Calculated properties

Formula, Space group, Theory, Remark, Result
Cd5OS4, I-4m2, DFT (r2SCAN), signs depend on the cell's orientation, electrons' part of the Pockels coefficient (r13) 0.32 pm/V; electrons' part of the Pockels coefficient (r51) 0.32 pm/V
orthorhombic Ca2TaWN5, #36, DFT (r2SCAN), signs depend on the cell's orientation, electrons' part of the Pockels coefficient (r33) -1.27 pm/V; electrons' part of the Pockels coefficient (r51) 1.69 pm/V; electrons' part of the Pockels coefficient (r23) 0.10 pm/V; electrons' part of the Pockels coefficient (r42) 0.14 pm/V; electrons' part of the Pockels coefficient (r13) 1.10 pm/V
wurtzite BeO, -, DFT (r2SCAN), signs depend on the cell's orientation, electrons' part of the Pockels coefficient (r33) 0.11 pm/V; electrons' part of the Pockels coefficient (r13) 0.06 pm/V; electrons' part of the Pockels coefficient (r51) 0.06 pm/V
tetragonal Li8N2Se, #109, DFT (r2SCAN), signs depend on the cell's orientation, electrons' part of the Pockels coefficient (r13) 0.16 pm/V; electrons' part of the Pockels coefficient (r33) -0.71 pm/V; electrons' part of the Pockels coefficient (r51) 0.16 pm/V
monoclinic ordered MgSiAs0.5P1.5, #5, DFT (r2SCAN), signs depend on the cell's orientation, electrons' part of the Pockels coefficient (r32) 2.24 pm/V; electrons' part of the Pockels coefficient (r43) 2.30 pm/V; electrons' part of the Pockels coefficient (r61) -2.23 pm/V; electrons' part of the Pockels coefficient (r12) -2.18 pm/V; electrons' part of the Pockels coefficient (r41) 1.66 pm/V; electrons' part of the Pockels coefficient (r52) 1.57 pm/V
orthorhombic AgCd2GaS4, #31, DFT (r2SCAN), signs depend on the cell's orientation, electrons' part of the Pockels coefficient (r33) 1.58 pm/V; electrons' part of the Pockels coefficient (r23) -0.79 pm/V; electrons' part of the Pockels coefficient (r13) -0.78 pm/V; electrons' part of the Pockels coefficient (r42) -0.77 pm/V; electrons' part of the Pockels coefficient (r51) -0.77 pm/V
tetragonal AgIn4GaSe8, #111, r²SCAN and r²SCAN+rVV10, signs depend on the cell's orientation, electrons' part of the Pockels coefficient (r41) 3.45 pm/V; electrons' part of the Pockels coefficient (r63) 3.44 pm/V
orthorhombic SrZnOSe, #36, DFT (r2SCAN), signs depend on the cell's orientation, electrons' part of the Pockels coefficient (r33) -0.61 pm/V; electrons' part of the Pockels coefficient (r23) 0.05 pm/V; electrons' part of the Pockels coefficient (r51) 0.37 pm/V; electrons' part of the Pockels coefficient (r13) 0.31 pm/V; electrons' part of the Pockels coefficient (r42) 0.05 pm/V
rhombohedral ZnSe, #160, DFT (r2SCAN), signs depend on the cell's orientation, electrons' part of the Pockels coefficient (r33) -2.47 pm/V; electrons' part of the Pockels coefficient (r13) 1.06 pm/V; electrons' part of the Pockels coefficient (r51) 1.05 pm/V; electrons' part of the Pockels coefficient (r22) -0.37 pm/V
orthorhombic FeP4, #20, DFT (r2SCAN), signs depend on the cell's orientation, electrons' part of the Pockels coefficient (r63) 0.67 pm/V; electrons' part of the Pockels coefficient (r41) 0.68 pm/V; electrons' part of the Pockels coefficient (r52) 0.62 pm/V
triclinic ZnGa2SeS3, #1, DFT (r2SCAN), signs depend on the cell's orientation, electrons' part of the Pockels coefficient (r41) 2.34 pm/V; electrons' part of the Pockels coefficient (r52) 2.34 pm/V; electrons' part of the Pockels coefficient (r63) 2.38 pm/V; electrons' part of the Pockels coefficient (r11) 0.27 pm/V; electrons' part of the Pockels coefficient (r53) 0.30 pm/V; electrons' part of the Pockels coefficient (r31) 0.28 pm/V
MgInGaTe4, I-4, r²SCAN and r²SCAN+rVV10, signs depend on the cell's orientation, electrons' part of the Pockels coefficient (r63) -4.90 pm/V; electrons' part of the Pockels coefficient (r41) -4.79 pm/V; electrons' part of the Pockels coefficient (r51) 1.41 pm/V; electrons' part of the Pockels coefficient (r13) 1.44 pm/V